1. Ta2InBiO8 [P-1], valence-band holes: HSE06 + SOC (remark: The holes are so heavy that they may hop rather than move in bands, which the calculation assumes) (PF/τ)_max (300 K) 9.1 ×10¹⁰ W/(m K² s), (PF/τ)_max (600 K) 10 ×10¹⁰ W/(m K² s), (PF/τ)_max (900 K) 10 ×10¹⁰ W/(m K² s)
2. C17H50Br [P1], wavelength: 633, thickness: 10: r²SCAN, for the best-conducting or the mean polarisation energy ħω_pl of the lowest plasma resonance (highest-conductivity or mean polarisation) 2.23 eV
3. In4Pt [I4/mmm]: r2SCAN L* (CIELAB colour) 86, colour parameter a* -2, b* coordinate in CIELAB colour space 0.00, CIE 1976 a,b chroma 2
4. CuGeAsS [R3m]: HSE06 V/N 20 Å3/atom